DFT-r2SCAN gives Nb3Se4 in #176 a crystallographic density Dx of 6.41 g cm⁻³, a ΔE vs. competing phases of -59 meV atom⁻¹, an atomisation energy per atom of 5.23 eV per atom and a DOS at the Fermi level of 0.46 per eV per atom.

DFT-r2SCAN gives MnS in #129 a crystallographic density Dx of 3.44 g cm⁻³ and an atomisation energy per atom of 4.12 eV per atom. Measurements on MnS (Fm-3m) find a cohesive energy of 773.7 kJ/mol (enthalpy of atomisation at 298 K). Measurements on MnS (alabandite, Fm-3m) find a density of 4.053 g/cm³ (calculated from cell, X-ray cell).

DFT-r2SCAN predicts that AsSnYb in #129 has a crystallographic density Dx of 7.85 g cm⁻³, a ΔE vs. competing phases of 28 meV atom⁻¹, an atomisation energy per atom of 3.63 eV per atom and a DOS at the Fermi level of 0.84 per eV per atom.

r²SCAN+rVV10 gives tuite (Ca3O8P2) a crystallographic density Dx of 3.52 g cm⁻³, a ΔE vs. competing phases of -29 meV atom⁻¹ and an atomisation energy per atom of 6.00 eV per atom. When Ca3O8P2 (R-3m) is measured, the density is 3.47 g/cm³ (tuite). When Ca3O8P2 (phase not stated) is measured, the cohesive energy is 7278 kJ/mol (298 K, standard enthalpy of atomisation).

DFT-PBE gives BrCaI in #156 a crystallographic density Dx of 3.23 g cm⁻³, a ΔE vs. competing phases of 5 meV atom⁻¹ and an atomisation energy per atom of 3.39 eV per atom.

DFT-r2SCAN predicts that Co5S4 in #215 has a crystallographic density Dx of 4.92 g cm⁻³, an atomisation energy per atom of 4.26 eV per atom and a DOS at the Fermi level of 0.428 per eV per atom.

r²SCAN+rVV10 predicts that Y3Cu3Sb4 in I-43d has a crystallographic density Dx of 7.26 g cm⁻³, a ΔE vs. competing phases of 1 meV atom⁻¹ and an atomisation energy per atom of 4.51 eV per atom.

DFT-r2SCAN predicts that B2La3Rh3 in #189 (non-spin-polarized) has a crystallographic density Dx of 7.48 g cm⁻³, an atomisation energy per atom of 5.61 eV per atom and a DOS at the Fermi level of 0.58 per eV per atom.